Calculated properties

r2SCAN meta-GGA run on Hf₃RhIr₂Al₃ (space group P6̄2m) finished: ⟨ε_2^inter⟩ (800–2500 nm) = 27
r2SCAN meta-GGA run on MgGe2O5 (space group C2/c) (remark: has imaginary modes) finished: softest phonon mode frequency (negative if unstable) = -156 cm⁻¹, maximum phonon wavenumber = 911 cm⁻¹, highest LO phonon frequency at Γ = 908 cm⁻¹
MVS run on Al5P3As2 (space group Imm2) (remark: doubtful) finished: electron effective mass m* = 0.32 mₑ
r2SCAN meta-GGA run on Cr2CoB2 (space group Cmmm) finished: occupation n_3d per Cr atom = 5.2, Cr 3d-band center vs. E_F (occupied states) = -2.70 eV, occupation n_3d per Co atom = 7.6, Co 3d-band center vs. E_F (occupied states) = -2.85 eV, occupation n_2p per B atom = 2.6, B 2p-band center vs. E_F (occupied states) = -5.42 eV
r2SCAN+rVV10 run on Sr₃TeSe₂ (space group P3̄m1) finished: rigidity modulus = 28.0 GPa, elastic modulus = 69.0 GPa, Poisson coefficient = 0.23, volumetric mass density = 4.67 g cm⁻³, bulk modulus = 42.9 GPa, universal anisotropy index A^U = 0.74
r2SCAN meta-GGA run on Cs₂Mn₃ScF₁₂ (space group R3̄m) finished: magnetic ordering temperature in the mean-field approximation = 258 K, Curie–Weiss temperature = 256 K
GGA-PBEsol run on Li₃AgBr₄ (space group I4̄2m) finished: compression modulus = 23 GPa
r2SCAN meta-GGA run on Ag3MnS4 (space group I-42m) finished: resistivity × MFP, worst axis = 61.2 ×10⁻¹⁶ Ω m², current spin polarization = 100 %
r2SCAN meta-GGA run on CoPd4Ag (space group P4/mmm) finished: Co-site V_zz = -4.85 ×10²¹ V/m², η_Q(Co) = 0.00, magnitude of C_Q(Co) = 49.3 MHz, frequency of the uppermost Co NQR line = 10.6 MHz, Ag-site V_zz = -1.45 ×10²¹ V/m², η_Q(Ag) = 0.00
r2SCAN shifted to the HSE06 gap run on Mn₃S₄ (space group P1̄) finished: computed absorption edge offset above E_g = 0.44 eV, photon energy hν at the 10 per micron onset of direct absorption = 1.34 eV, 589 nm absorption coefficient due to k-conserving transitions = 24 per μm, ideal solar cell efficiency for a 0.5 μm thick absorber with direct absorption only = 17.4 %
r2SCAN meta-GGA run on LaGdV₂O₈ (space group I4̄m2) finished: Curie–Weiss temperature = 0.050 K
r2SCAN+U shifted to the HSE06 gap run on Ca₂DyUO₆ (space group R3) finished: static refractive index n(0) = 1.93, optical dielectric constant = 3.72, refractive index n (λ = 589 nm) = 1.96, long-wavelength birefringence = 0.016, birefringence at 589 nm = 0.016, Abbe no. = 37
r2SCAN+U run on MgCoO(PO₄) (space group P1̄) finished: elastic tensor component C45 = 5.9 GPa, elastic tensor component C46 = 11.5 GPa, elastic tensor component C56 = 10.7 GPa
r2SCAN+rVV10 run on C4H8ErNO8 (space group P21) finished: hole eff. mass (b direction) = 4.8 mₑ, m*_h,∥c = 11 mₑ
r2SCAN meta-GGA run on Ra3OsO6 (space group I4/m) finished: average Ra Bader charge = 1.61 e, average Os Bader charge = 2.56 e, average O Bader charge = -1.23 e
r2SCAN meta-GGA run on PrCuCd (space group P6̄2m), (101̄0) surface plane, top layer a half-occupied layer of Cd, then Cu finished: E_vac − E_F = 3.64 eV
r2SCAN+U run on MgCr₂O₄ (space group Cmcm) finished: convex hull distance ΔE_hull = 97 meV atom⁻¹, volumetric mass density = 4.87 g cm⁻³ [expt.: MgCr2O4 (spinel, Fd-3m): density = 4.39 g/cm³ (specific gravity)]
r2SCAN meta-GGA run on Na₅GeAs₃ (space group P2₁/c) finished: E_form = -0.52 eV atom⁻¹
r2SCAN+rVV10 run on Sr2US4 (space group Pbam) finished: magnetic moment per atom = 0.29 μB/atom
GGA-PBEsol run on Hf₂AlC (space group R3̄m), keeping the Hf₂GaC lattice finished: lowest Γ-point phonon frequency excluding acoustic modes (imaginary reported as negative) = 138.4 cm⁻¹
r2SCAN+rVV10 run on RbTl₂CdBr₅ (space group I4/mcm) finished: average Rb Bader charge = 0.86 e, average Tl Bader charge = 0.69 e, average Cd Bader charge = 1.00 e, average Br Bader charge = -0.65 e
r2SCAN meta-GGA run on MgAgZn₂ (space group P4mm) finished: imaginary part of the dielectric constant due to interband transitions at 3 eV = 7.8, imaginary part of the dielectric constant due to interband transitions at 5 eV = 1.6
r2SCAN+SOC run on Sr₂Au₂Ge₃ (space group Cmcm) finished: mean density of states in a window of roughly ±0.4 eV centred on E_F = 0.311 states/eV per atom
r2SCAN meta-GGA run on ZrRh₆Ga₅ (space group Cmmm) (remark: metallic, and in good metals electrons carry most of the heat) finished: Pugh ratio (K/G) = 2.78, v_l = 5.43 km s⁻¹, S-wave velocity V_S = 2.68 km s⁻¹, average sound velocity = 3.00 km s⁻¹, Θ_D = 369 K, glass limit of κ_lat = 1.0 W/m·K
r2SCAN+rVV10 run on K₃LaBi₂S₆ (space group C2/m) finished: mean atoms-in-molecules (AIM) basin volume for K = 21.0 Å^3, mean atoms-in-molecules (AIM) basin volume for La = 21.3 Å^3, mean atoms-in-molecules (AIM) basin volume for Bi = 22.3 Å^3, mean atoms-in-molecules (AIM) basin volume for S = 33.3 Å^3
r2SCAN+rVV10 and r2SCAN run on Sr₂P₇I (space group P2₁3) (remark: signs depend on the cell's orientation) finished: piezoelectric coefficient e14 = 0.25 C m⁻²
HSE06 hybrid DFT run on AgMg₂InSe₄ (space group Cm), silver on the magnesium site, 2a site at (0.23, 0, 0.58) (remark: further charges may be stable) finished: (−/0) defect level above the top of the valence band = 0.36 eV, (−/0) defect level below the bottom of the conduction band = 0.80 eV
r2SCAN+rVV10 run on In₂Sn₂Te₅ (space group C2/m) finished: occupation n_5s per In atom = 1.2, occupied In 5s band centre relative to the VBM = -6.48 eV, occupation n_5p per In atom = 1.7, occupation n_5s per Sn atom = 1.8, occupied Sn 5s band centre relative to the VBM = -6.22 eV, occupation n_5p per Sn atom = 2.0
r2SCAN+rVV10 run on Ba₂PdP₃ (space group P2₁/c), (001) surface plane, top layer Ba, then 2 P finished: mean of the two principal surface stresses (tension positive) = 0.8 N/m
r2SCAN meta-GGA run on U₃Np₂P₂ (space group C2/m) finished: computed energy gap = 0.00 eV
r2SCAN meta-GGA run on Nb₃Mn₂₀C₆ (space group Fm3̄m) finished: volumetric mass density = 7.40 g cm⁻³, decomposition energy (negative if stable) = 214 meV atom⁻¹, cohesive energy of the solid = 4.43 eV atom⁻¹, DOS at E_F = 0.38 per eV per atom
r2SCAN+rVV10 run on RbAuIn₂ (space group Cmcm) finished: volumetric mass density = 7.17 g cm⁻³, decomposition energy (negative if stable) = 9 meV atom⁻¹, cohesive energy of the solid = 2.78 eV atom⁻¹, DOS at E_F = 0.48 per eV per atom